Computed values

crystal  symmetry  functional  remark  result  lab value
HfNp3Rb2O12  R-3m, #166  r2SCAN+U  -  energy above hull 41 meV/atom; density 6.40 g/cm³  -
vacancy-ordered double perovskite rubidium hexachlorozirconate  -  r2SCAN+rVV10  -  energy above hull 0.0 meV/atom; cohesive energy 4.07 eV/atom; density 3.10 g/cm³  density = 2.94 g/cm³ (298 K)
C8H8Cl2N4  P-1, #2  r2SCAN+rVV10  -  energy above hull 302 meV/atom; cohesive energy 4.73 eV/atom; density 1.69 g/cm³  -
LaAgMgFeO6  Pc  r2SCAN+U  -  energy above hull 138 meV/atom; density 5.84 g/cm³  -
CuAsBrCl6  P1, #1  r2SCAN+rVV10  -  energy above hull 80 meV/atom; cohesive energy 2.46 eV/atom; density 2.85 g/cm³  -
Ni2PbTl3F9  P-3m1, #164  r2SCAN+U  -  energy above hull 27 meV/atom; density 7.69 g/cm³; formation energy with spin-orbit coupling -2.133 eV/atom  -
Be2BO3Br  R-3c, #167  r2SCAN  -  energy above hull 0.0 meV/atom; cohesive energy 5.88 eV/atom; density 2.77 g/cm³  -
TaCaK5P4  Cc, #9  r2SCAN+rVV10  -  energy above hull 0.0 meV/atom; cohesive energy 3.43 eV/atom; density 2.75 g/cm³; formation energy with spin-orbit coupling -0.762 eV/atom  -
CeKO2  R-3m, #166  r2SCAN+U  -  energy above hull 0.0 meV/atom; density 4.87 g/cm³  -
Dy2S2IBr  Pmm2, #25  r2SCAN+rVV10  4f levels left out  energy above hull 5 meV/atom; density 5.27 g/cm³; formation energy with spin-orbit coupling -2.177 eV/atom  -
AgNa5I6  C2/m, #12  r2SCAN+rVV10  -  energy above hull 13 meV/atom; cohesive energy 2.72 eV/atom; density 4.28 g/cm³; formation energy with spin-orbit coupling -1.244 eV/atom  -
Rb4KNaBi2  P-6m2  r2SCAN+rVV10  -  energy above hull 12 meV/atom; cohesive energy 1.80 eV/atom; density 3.77 g/cm³; formation energy with spin-orbit coupling -0.485 eV/atom  -